Calculated properties

| crystal | symmetry | case | functional | remark | result |
|---|---|---|---|---|---|
| GeHf₂O₈Zr | P4̄2m, No. 111 | - | DFT (PBEsol) | doubtful | hole conductivity effective mass (directional harmonic mean) 2.576 m₀ |
| monoclinic InO₄Ta | - | - | DFT (r2SCAN) | - | largest eigenvalue of κ_lat (r2SCAN, phonon BTE, T = 300 K) 16.03 W/(m·K) |
| CaN₂Zn₂ | P3̄m1, No. 164 | - | DFT (r2SCAN) | - | electron band mass 0.17 m₀ |
| Cr₂CuO₆ | P1̄, No. 2 | - | hybrid DFT (HSE06) | - | ion-clamped dielectric constant 5.16; refractive index 2.27; birefringence 0.237; reflectance R (hν < Eg) 0.151; electronic dipole polarizability 15.2 Å³ per formula unit |
| GeMgTe₂ | R3̄m, No. 166 | Sm incorporated on the Ge sublattice | r2SCAN+rVV10 with HSE06 band edges | 4f levels left out | (+/0) level relative to the valence band maximum 0.63 eV; donor ionization energy (+/0) 0.00 eV |
| FO₃STl | Pnma, No. 62 | - | DFT (r2SCAN) | - | shear modulus G 7.9 GPa; Young's modulus 21.4 GPa; Poisson ratio (ν) 0.35; ρ_calc 5.18 g/cm^3; hydrostatic bulk modulus 22.9 GPa; universal elastic anisotropy index 1.3 |
| K3CmF8 | I4/mmm | - | hybrid DFT (HSE06) | - | calculated lowest direct bandgap 1.16 eV; calculated Eg^SOC 1.18 eV |
| As₂Mg₄PRb | P4/mmm, No. 123 | - | DFT (LDA) | - | isotropic shear modulus μ (Hill approximation) 19.33 GPa; aggregate Young's modulus Y (VRH) 48.45 GPa; elastic stiffness constant C11 91.57 GPa; elastic stiffness constant C12 16.26 GPa; elastic stiffness constant C13 11.73 GPa |
| Ga₃GePd₂Sc₂ | Cm, No. 8 | - | DFT (r2SCAN) | - | n(Ga 4p) per atom summed over filled states 2.4; gallium 4p band centre (filled states only, Fermi level at zero) -3.43 eV; n(Ge 4s) per atom summed over filled states 1.3; germanium 4s band centre (filled states only, Fermi level at zero) -9.31 eV; n(Ge 4p) per atom summed over filled states 3.0; germanium 4p band centre (filled states only, Fermi level at zero) -3.70 eV |
| K3NdSm2O6 | C2/m | - | DFT (r2SCAN) | - | energy spacing of the two uppermost valence bands 0.00 eV |
| As₂BiS₄ | P1, No. 1 | hole transport | HSE06 with spin–orbit coupling | - | Seebeck coefficient at 600 K and a carrier concentration of 1e+18 cm⁻³ 650 uV/K; Seebeck coefficient at 600 K and a carrier concentration of 1e+19 cm⁻³ 453 uV/K; Seebeck coefficient at 600 K and a carrier concentration of 1e+20 cm⁻³ 262 uV/K; Seebeck coefficient at 600 K and a carrier concentration of 1e+21 cm⁻³ 95 uV/K |
| HfO₂(100) (Pca2₁)/HfZrO₄(001) (P1̄) [baddeleyite (001)] heterointerface | - | - | r2SCAN+rVV10 with HSE06 band edges | - | valence band step from HfZrO₄ to HfO₂ -0.12 eV; conduction band step from HfZrO₄ to HfO₂ 0.55 eV |